strontium zinc telluride SrZn₃Te₄ in I4̄2m; r²SCAN; unit cell volume (16 atoms): 535.2 Å³; volume per atom: 33.45 Å³
rubidium gallium bismuth hydride RbGaBiH in P3m1; SG4; cell volume V: 108.5 Å³; number of atoms in the cell: 4; volume per atom: 27.12 Å³
Pb₂CGe in R3m; SevenNet-l3i5 (machine-learned potential); unit cell volume (hexagonal axes, Z = 3): 314.9 Å³
terbium nickel germanide Tb₃NiGe₂ in Pnma; PBE; unit cell volume (Z = 4): 542.6 Å³
Zn₂Hg₂SeTe₃ in P4̄m2; BEEF-vdW; volume of the unit cell (8 atoms): 258.9 Å³
Co6Rh in C2/m; r²SCAN; conventional cell volume (14 atoms): 160.1 Å³
vanadium ruthenium carbide VRu₃C in Pm3̄m; r²SCAN; cell volume V (5 atoms): 63.20 Å³
magnesium aluminum zirconium oxide MgAl₂ZrO₆ in Imm2; SevenNet-0 (machine-learned potential); unit-cell volume (20 atoms): 195.4 Å³; volume per atom: 9.769 Å³
intermetallic Cr₈Ru₅ in R3̄m; PBEsol; volume of the conventional unit cell (hexagonal axes): 477.6 Å³; number of formula units Z: 3
cesium potassium chloride Cs₅K₃Cl₈ in R3̄m; r2SCAN+rVV10; unit cell volume (hexagonal axes): 1785 Å³; number of formula units Z: 3
hafnium zirconium tin oxide HfZrSnO₆ in P1̄; r2SCAN+rVV10; unit cell volume (72 atoms): 844.6 Å³
cesium tantalum arsenide CsTaAs₂ in I4̄2d; r²SCAN; conventional cell volume: 609.6 Å³; number of atoms in the cell: 16
Sn₂GeTe₃ in P3̄m1; MACE-MPA-0 (machine-learned potential); unit-cell volume (Z = 1): 184.3 Å³; volume per atom: 30.72 Å³
Zn₂BaCs₂Se₃S in Cm; r2SCAN+rVV10; unit cell volume (18 atoms): 568.7 Å³
La₄S₂TeSeH₄ in C2/m; mBEEF; volume of the conventional unit cell: 474.2 Å³; number of formula units Z: 2; volume per atom: 19.76 Å³
ScTaMo4 in F-43m; SOGGA; volume of the unit cell: 407.5 Å³; number of atoms in the cell: 24
Ni₄SiGe₃ in Pm; vdW-DF-cx; volume of the unit cell: 105.2 Å³; number of atoms in the cell: 8; volume per atom: 13.15 Å³
calcium rhodium boride CaRhB₄ in Cmmm; r²SCAN; cell volume (24 atoms): 242.9 Å³
intermetallic Li₄Ag₂In in C2/m; r2SCAN+rVV10; cell volume: 233.8 Å³; number of atoms in the cell: 14
zirconium nitride bromide (ZrNBr) in P4/nmm; PBEsol; conventional cell volume: 117.0 Å³; number of formula units Z: 2
Sr3Ca3SeTeS4 in C2; HSE06; volume of the unit cell (Z = 4): 1316 Å³; volume per atom: 27.41 Å³
yttrium indium gallium nitride YInGa₂N₄ in I4̄; r2SCAN+D3(BJ)-ATM; cell volume V: 220.2 Å³; number of atoms in the cell: 16
Sc₂SbTe in Pmmn; HSE06; unit cell volume: 205.4 Å³; number of atoms in the cell: 8; volume per atom: 25.68 Å³
LiBa3Sn3 in C2/m; r2SCAN+rVV10; cell volume: 1010 Å³; number of atoms in the cell: 28